* Ra2Pt (space group Fd-3m): r2SCAN total magnetic moment per formula unit 0.00 μB
* Sc4NiCuSi6 (space group #42): r2SCAN total magnetic moment per formula unit 0.00 μB
* NaLi4Mg4Zn5BeAl5Te20 (space group #82): r2SCAN total magnetic moment per formula unit 0.00 μB
* Tl2Cu2HfTe4 (space group #21): r2SCAN+rVV10 total magnetic moment per formula unit 0.00 μB
* La5Mg (space group #155): r2SCAN total magnetic moment per formula unit 0.00 μB
* K2MnCrF7 (space group #74): PBE+U (remark: another spin order may be lower) total magnetic moment per formula unit 8.00 μB
* Ba2EuGe2 (space group P43212): PBE+U total magnetic moment per formula unit 0.00 μB
* Ta9W5Rh2 (space group I4/mmm): PBE total magnetic moment per formula unit 0.00 μB